First-principles data

crystal  space group  case  theory  remark  cleavage energy E<sub>cl</sub> [J/m^2]
1T-PtSe2  P-3m1  sheet, 4 layers  GGA-PBE  doubtful: it includes the strain energy of another functional's geometry  -0.2
BiSbS<sub>3</sub>  Cm  2D form, 1 layer thick  PET-MAD-S 1.6+D3(BJ) (machine-learned potential)  -  0.3